1. MgMnCuPt (space group No. 216): DFT (PBEsol) (remark: not the ground state) B_0 130 GPa
2. RbPHS3 (space group C2/m): DFT (r2SCAN) principal EFG component V_zz at the H site 0.36 ×10²¹ V/m², EFG asymmetry parameter η at the H site 0.32, H NQCC (absolute value) 0.025 MHz, highest H NQR frequency 0.021 MHz
3. AgAlGeSe₄ (space group No. 82), negative charge carriers (e⁻): HSE06 + spin-orbit coupling Seebeck coefficient (1e+18 cm⁻³ doping, 900 K) -622 μV K⁻¹, Seebeck coefficient (1e+19 cm⁻³ doping, 900 K) -425 μV K⁻¹, Seebeck coefficient (1e+20 cm⁻³ doping, 900 K) -240 μV K⁻¹, Seebeck coefficient (1e+21 cm⁻³ doping, 900 K) -107 μV K⁻¹
4. Mg₂Ge₂As₃P (space group No. 5), 300 K: DFT (r2SCAN) a-axis phonon thermal conductivity κ_ph 15 W/(m·K), κ_ph ∥ b 14 W/(m·K), lattice thermal conductivity along the c axis 14 W/(m·K)
5. V₄SO₇ (space group No. 44), middle one of the dopant pairs: DFT (PBEsol) N(E) within ~0.4 eV of E_F 0.497 states/eV per atom, spin polarisation of the electronic states near the Fermi level 71.03 %, total spin moment m_s of the cell 7.991 μ_B, largest single-site spin moment (m_max) 1.062 μ_B, pairwise interaction energy ΔE_int (positive = repulsive) -1.114 eV
6. C₂₀H₁₄N₂O₈ (space group No. 2), V(C) center, 2i site at (0.1, 0.98, 0.46), in equilibrium with the host's decomposition products: r²SCAN+rVV10 with HSE06 band edges (remark: further charges may be stable) E_form (E_F at midgap) 0.45 eV
7. Sr₂ZnIrO₆ (space group No. 2): DFT (r2SCAN) mean atoms-in-molecules (AIM) basin volume for Sr 15.7 Å^3, mean atoms-in-molecules (AIM) basin volume for Zn 8.1 Å^3, mean atoms-in-molecules (AIM) basin volume for Ir 10.3 Å^3, mean atoms-in-molecules (AIM) basin volume for O 12.3 Å^3
8. Pb3SnSe4 (space group I4/mmm): r²SCAN+rVV10 average volume per atom 28.4 A^3/atom